r2SCAN+rVV10 run on Y2PtSb (Amm2) finished: Sb 5p orbital occupancy per atom = 3.8, centre of gravity of the occupied Sb 5p states with respect to the Fermi energy = -3.39 eV
r2SCAN+rVV10 run on a-(HfO2)0.601(Y2O3)0.259(La2O3)0.105(Al2O3)0.035 (remark: a learned potential made the glass) finished: volumetric mass density = 7.10 g/cm³
HSE06 run on YIn2SnSe4 (P2/m), neutral Se antisite on the Sn site, periodic cell with 32 atoms (remark: doubtful: the cell's symmetry or starting geometry may have kept it from a lower structure) finished: N(E) within ~0.4 eV of EF = 0.186 states/eV per atom
rVV10 run on C12H4F4Cl2Se2 (P-1) (remark: doubtful: the cell isn't fully relaxed) finished: hole conductivity effective mass (directional harmonic mean) = 1.076 m_0, G_Hill = 7.66 GPa, VRH-averaged elastic modulus E = 20.09 GPa, Hill-averaged Poisson ratio = 0.311
rVV10 run on Zr3S5Te (P31m), isolated sheet, 1 layer thick finished: cleavage energy = 0.34 J/m2
r2SCAN run on Ca2MgCu3 (R-3m) finished: reflectance at a wavelength of 450 nm = 49 %, reflectance at a wavelength of 550 nm = 77 %, reflectance at a wavelength of 633 nm = 82 %, reflectance at a wavelength of 650 nm = 83 %
r2SCAN run on Ti8Ta2Nb (C2/m) finished: mean Nb spin moment together with the spin it induces in its surroundings = 0.65 μB
LDA run on ScRhS (F-43m) finished: ΔHf = -1.17 eV/atom